Calculated properties

| formula | symmetry | functional | remark | result |
|---|---|---|---|---|
| cubic Ba₂CoSbO₆ | Fm3̄m | PET-OMat-S (machine-learned potential) | not the ground state | cell volume 548.8 Å³; number of formula units Z 4; volume per atom 13.72 Å³ |
| trigonal Nb₃ZrBi₂P₂ | P3m1 | GGA-PBEsol | - | cell volume 157.6 Å³; number of atoms in the cell 8 |
| cubic YMg₂ | Fd3̄m | r²SCAN | - | cell volume (24 atoms) 622.6 Å³; volume per atom 25.94 Å³ |
| trigonal BaAlSiH | P3m1 | rev-vdW-DF2 | - | cell volume 84.12 Å³; number of formula units Z 1 |
| Ni2AlGa | P4/mmm | LDA | - | cell volume 45.79 Å³; number of atoms in the cell 4; volume per atom 11.45 Å³ |
| antiperovskite La₃InN | Pm3̄m | PET-OMAD-S (machine-learned potential) | - | cell volume (Z = 1) 132.3 Å³ |
| orthorhombic Mg₇SiN₆ | Ibam | r²SCAN | - | cell volume (56 atoms) 633.4 Å³; volume per atom 11.31 Å³ |
| monoclinic V₂Fe₃Ni₄ | C2/m | GGA-PBEsol | doubtful | cell volume (Z = 2) 196.5 Å³ |
| trigonal TaNb₂RuN₄ | P3m1 | GGA-PBEsol | - | cell volume 84.43 Å³; number of atoms in the cell 8 |
| orthorhombic Zr₂Br₅Cl | Amm2 | HSE06+D3(BJ) | - | cell volume 462.5 Å³; number of formula units Z 2 |
| LiSr2NSe | P4/mmm | SevenNet-l3i5 (machine-learned potential) | - | cell volume (5 atoms) 111.7 Å³ |
| rhombohedral Hf₂Mo₃Cr | R3̄m | r²SCAN | - | cell volume (hexagonal axes, 18 atoms) 311.0 Å³; volume per atom 17.28 Å³ |
| monoclinic Si₂₄O₄₇ | P2 | r2SCAN+rVV10 | - | cell volume 1011 Å³; number of formula units Z 1 |
| monoclinic SnSi₆C | Cm | r2SCAN+SOC | - | cell volume (16 atoms) 296.6 Å³ |
| cubic holmium digallide (HoGa₂) | Fd3̄m | GGA-PBEsol | doubtful: the cells may be in different spin or electronic states, so their differences needn't come from the stated change | cell volume (Z = 8) 449.0 Å³ |
| Y2Mn4Ga3C3 | C2 | r²SCAN | - | cell volume (Z = 4) 654.2 Å³ |
| cubic TaNi₃ | Pm3̄m | r²SCAN | - | cell volume (4 atoms) 48.51 Å³ |
| cubic Mg₆Ni₁₆As₇ | Fm3̄m | r²SCAN | - | cell volume (Z = 4) 1494 Å³ |
| tetragonal Ca₂ZrTiO₆ | I4/m | GGA-PBE | - | cell volume 248.8 Å³; number of formula units Z 2 |
| defect chalcopyrite cadmium gallium selenide | - | AM05 | - | cell volume (Z = 2) 362.6 Å³; volume per atom 25.90 Å³ |
| orthorhombic aluminum oxybromide (AlOBr) | Pmmn | r2SCAN+D4 | - | cell volume 99.12 Å³; number of atoms in the cell 6; volume per atom 16.52 Å³ |
| trigonal Ag₂Zr(PO₄)₂ | P3̄ | r2SCAN+rVV10 | - | cell volume (Z = 1) 182.1 Å³ |
| Li4TiS4 | I-42m | r²SCAN | - | cell volume (18 atoms) 369.4 Å³ |
| Cr47C48As | P-62m | r²SCAN | - | cell volume (Z = 1) 790.1 Å³ |